Computed values

Zr2Au (C2/m, monoclinic) by GGA-PBEsol => conventional cell volume (Z = 4) 244.1 Å³
HfTiTaPd (P4mm, tetragonal) by r²SCAN => conventional cell volume 70.56 Å³, number of formula units Z 1, volume per atom 17.64 Å³
NaCl-type SmO by SevenNet-l3i5 (machine-learned potential) => conventional cell volume 122.4 Å³, number of formula units Z 4
Fe3Co6Ni2Pd4 (P1, triclinic) by EAM (force field) => conventional cell volume 185.4 Å³, number of atoms in the cell 15
SnBiSbTe4 (R3m, rhombohedral) by rVV10 => conventional cell volume (hexagonal axes) 730.4 Å³, number of formula units Z 3
Ag3PtCu2Al10 (Amm2, orthorhombic) by PET-MAD-S 1.6 (machine-learned potential) => conventional cell volume 486.3 Å³, number of formula units Z 2
orthorhombic SiSe2 (Ibam, orthorhombic) by rev-vdW-DF2 => conventional cell volume 332.6 Å³, number of formula units Z 4
PbGeSi2C2Sn2 (C2, monoclinic) by GGA-PBEsol (remark: doubtful: it relaxed to a cell whose proportions differ from the given one's by over 8%) => conventional cell volume 307.5 Å³, number of atoms in the cell 16
BaNaSi4 (P2/m, monoclinic) by GGA-PBEsol => conventional cell volume (6 atoms) 140.9 Å³
MgAu7Al2 (I4/mmm, tetragonal) by r²SCAN => conventional cell volume 359.0 Å³, number of formula units Z 2, volume per atom 17.95 Å³
TaSi (Immm, orthorhombic) by r²SCAN => conventional cell volume 130.9 Å³, number of formula units Z 4
CrRuRh6 (P4/mmm) by r²SCAN => conventional cell volume 109.1 Å³, number of formula units Z 1
Mo2BSi (P63/mmc, hexagonal) by SG4 => conventional cell volume 102.5 Å³, number of atoms in the cell 8, volume per atom 12.82 Å³
CsSi3P2 (Fdd2, orthorhombic) by r²SCAN+rVV10 => conventional cell volume (96 atoms) 2330 Å³
NbTaSi2 (Pmm2, orthorhombic) by GGA-PBE => conventional cell volume 64.30 Å³, number of formula units Z 1
SrNiGe2 (Cmmm) by MACE-MPA-0 (machine-learned potential) => conventional cell volume (16 atoms) 325.8 Å³
Ti2TaNbRu4 (P4/mmm, tetragonal) by MACE-MPA-0 (machine-learned potential) => conventional cell volume 121.8 Å³, number of formula units Z 1, volume per atom 15.23 Å³
AgCl (F-43m, cubic) by PET-OMat-S (machine-learned potential) => conventional cell volume (8 atoms) 221.6 Å³, volume per atom 27.70 Å³
Sr6Cu5AgZn6 (P-6, hexagonal) by r²SCAN => conventional cell volume 408.6 Å³, number of formula units Z 1
Ba3In2O6 (R-3c) by r²SCAN => conventional cell volume (hexagonal axes) 1102 Å³, number of atoms in the cell 66
SrAlSi (P-6m2) by GGA-PBEsol => conventional cell volume 72.27 Å³, number of formula units Z 1
Na2Ag4In3 (P-3m1) by r²SCAN => conventional cell volume 184.8 Å³, number of atoms in the cell 9
Zn2SSe (P3m1, trigonal) by MACE-MPA-0 (machine-learned potential) => conventional cell volume 88.03 Å³, number of atoms in the cell 4
Ag2Hg (P6/mmm, hexagonal) by MACE-MPA-0 (machine-learned potential) => conventional cell volume 58.72 Å³, number of formula units Z 1, volume per atom 19.57 Å³